We ran r2SCAN on a neutral missing Ge atom (V(Ge)) in Ti₂Ge₃Si (C222₁, #20) (8c site (0.24, 0.17, 0.5), under Ge-rich conditions) and found that its defect formation enthalpy ΔHf is 1.64 eV.
We ran PET-OMat-S (machine-learned potential) on neutral antisite Se on the Te sublattice (Se(Te)) (site 3 of 3) in Mo₃WSe₅Te₃ (Pm, #6) (24-site supercell, all Δμ = 0 relative to the elemental phases) (remark: doubtful: it includes the strain energy of another functional's geometry) and found that its defect formation enthalpy ΔHf is -0.74 eV.